First-principles data

| Compound | Space group | Functional | Remark | Result |
|---|---|---|---|---|
| NaTlN | C2/m | r²SCAN | - | field gradient Vzz (Na) -0.43 ×10²¹ V/m²; field gradient's asymmetry (Na) 0.14; quadrupole coupling size (Na) 1.07 MHz; highest NQR line (Na) 0.536 MHz; field gradient Vzz (Tl) -16.7 ×10²¹ V/m²; field gradient's asymmetry (Tl) 0.05 |
| RuPd3Co2Si3 | Amm2 | BEEF-vdW | doubtful | formation energy -0.42 eV per atom |
| C4H4CuN4O6 | Pmna | r2SCAN+rVV10 | - | electron mass (along c) 28 m_e |
| SrCaMg2In4 | R-3m | r²SCAN | - | shear modulus 19.1 GPa; Young's modulus 48.2 GPa; Poisson ratio 0.26; density 4.66 g/cm³; hydrostatic bulk modulus 31.0 GPa; universal anisotropy index 3.0 |